Calculated properties

CSi5 in C2/m, #12
functional: LDA
remark: doubtful: it includes the strain energy of another functional's geometry
formation energy from the elements: 0.16 eV/atom

B7NSb6 in I-4m2, #119
functional: HSE06
formation energy from the elements: 0.55 eV/atom

intermetallic HfPd5Zn4 in P4/mmm, #123
functional: r2SCAN
formation energy from the elements: -0.60 eV/atom

Ca2HfPt4Ga3 in P-4m2
functional: r2SCAN
formation energy from the elements: -0.97 eV/atom

intermetallic SrAcZn2 in Fm-3m, #225
functional: r2SCAN
formation energy from the elements: -0.24 eV/atom

Ca2LaSi6 (calcium lanthanum silicide) in P6/mmm, #191
functional: r2SCAN
formation energy from the elements: -0.45 eV/atom

Sr6SnO8 in Fm-3m
functional: r2SCAN
formation energy from the elements: -2.79 eV/atom

Ba2MgN2 (barium magnesium nitride) in I4/mmm, #139
functional: r2SCAN
formation energy from the elements: -0.52 eV/atom